LiCu2Ge (Fm-3m)
functional: r2SCAN meta-GGA
magnetic moment: 0.00 μB per formula unit

tetragonal CuAl4 (P4/nmm)
functional: r2SCAN meta-GGA
magnetic moment: 0.00 μB per formula unit

triclinic NiTa2Te2O10 (P-1)
functional: r²SCAN+U
magnetic moment: 0.00 μB per formula unit

cubic MnNi2 (Fd-3m)
functional: DFT-LDA
remark: not the ground state
magnetic moment: 4.62 μB per formula unit

rhombohedral Ca3CrMnO6 (R-3c)
functional: PBE+U
remark: another spin order may be lower
magnetic moment: 7.00 μB per formula unit

monoclinic Mn2CN2O2 (C2/m)
functional: rev-vdW-DF2
magnetic moment: 0.00 μB per formula unit

cubic Li2BeF4 (Fd-3m)
functional: DFT (PBEsol)
magnetic moment: 0.00 μB per formula unit

tetragonal TiCu2Al2 (I4/mmm)
functional: LDA+SOC
magnetic moment: 0.02 μB per formula unit

wolframite-type ScNbO4 (P2/c)
functional: r2SCAN meta-GGA
magnetic moment: 0.00 μB per formula unit

monoclinic Ta2Cr4Al3C3 (C2/c)
functional: r2SCAN meta-GGA
magnetic moment: 0.00 μB per formula unit

MnFeB2 (P21/m)
functional: r2SCAN meta-GGA
magnetic moment: 4.18 μB per formula unit

cubic ScWMo2 (Fm-3m)
functional: r2SCAN meta-GGA
magnetic moment: 0.00 μB per formula unit

cubic GdCu4Ga (F-43m)
functional: DFT (PBEsol)
remark: another spin order may be lower
magnetic moment: 7.02 μB per formula unit

monoclinic CaB2O4 (C2)
functional: r2SCAN meta-GGA
magnetic moment: 0.00 μB per formula unit

orthorhombic YSbO3 (Pnma)
functional: r2SCAN meta-GGA
magnetic moment: 0.00 μB per formula unit

orthorhombic TlAuO2 (Cmcm)
functional: r2SCAN meta-GGA
magnetic moment: 0.00 μB per formula unit

monoclinic Mo2Be3B2 (C2/m)
functional: r2SCAN meta-GGA
magnetic moment: 0.00 μB per formula unit

rhombohedral La3Ni7Rh2 (R-3m)
functional: r2SCAN meta-GGA
magnetic moment: 2.27 μB per formula unit

tetragonal CuHg2AlTe4 (I-4)
functional: r²SCAN+rVV10
magnetic moment: 0.00 μB per formula unit

tetragonal LaAgSb2 (P4/nmm)
functional: DFT (PBE)
magnetic moment: 0.00 μB per formula unit

RbSc3Hf2N6 (P63/mmc)
functional: r2SCAN meta-GGA
magnetic moment: 0.00 μB per formula unit

tetragonal MgHg4Se5 (I-4)
functional: r²SCAN+rVV10
magnetic moment: 0.00 μB per formula unit

rhombohedral NiCoO2 (R-3m)
functional: r2SCAN meta-GGA
magnetic moment: 1.0 μB per formula unit

SrCa2(PO4)2 (R-3m)
functional: r2SCAN meta-GGA
magnetic moment: 0.00 μB per formula unit